According to DFT-r2SCAN, Sc6In2C (Fm-3m) has a total magnetic moment per atom of 0.15 μB/atom.
According to DFT-r2SCAN, xenotime-type gadolinium arsenate (+2.25% shear deformation between [110] and [001]) has a total magnetic moment per atom of 1.17 μB/atom.
At the DFT-r2SCAN level, Ti5Ta (P-62m) shows a total magnetic moment per atom of 0.00 μB/atom.
According to DFT-r2SCAN, Pd4Ga3Ge (R3) has a total magnetic moment per atom of 0.00 μB/atom.
At the DFT (LDA) level, FeZnSn2O6 (R3) shows a total magnetic moment per atom of 0.41 μB/atom.
According to rev-vdW-DF2, CuHg(SeO3)2 (P2_1/c) (remark: in its own antiferromagnetic order) has a total magnetic moment per atom of 0.00 μB/atom.
At the DFT-r2SCAN level, Ru2IrO6 (Pnnm) shows a total magnetic moment per atom of 0.00 μB/atom.
According to r2SCAN+D4, Hf3Se5 (P31m) (remark: the magnetic order is undecided) has a total magnetic moment per atom of 0.14 μB/atom.
At the DFT (LDA) level, VCo2Ga (Fm-3m) shows a total magnetic moment per atom of 0.48 μB/atom. When it is measured, the saturation moment per atom is 0.49 μB.
At the DFT-r2SCAN level, Fe2Rh5Ge (Pbam) shows a total magnetic moment per atom of 1.25 μB/atom.
According to DFT-r2SCAN, Eu2ThH8 (Immm) has a total magnetic moment per atom of 0.00 μB/atom.
At the DFT-r2SCAN level, A15 niobium-tin (Pm-3n) (remark: the magnetic order is undecided) shows a total magnetic moment per atom of 0.13 μB/atom.
According to vdW-DF-C09, a BaOsFeO6(11-20) slab (P312) (t_film = 10.2 Å) (remark: doubtful) has a total magnetic moment per atom of 0.33 μB/atom.
According to r2SCAN+rVV10, Sr2MnO2Cl2 (I4/mmm) (uniaxial [001] strain of +0.8%) has a total magnetic moment per atom of 0.71 μB/atom.
According to DFT-r2SCAN, HfNiGa (P-62m) has a total magnetic moment per atom of 0.00 μB/atom.
According to r2SCAN+U+rVV10, Cs2KMoCl6 (Fm-3m) has a total magnetic moment per atom of 0.00 μB/atom.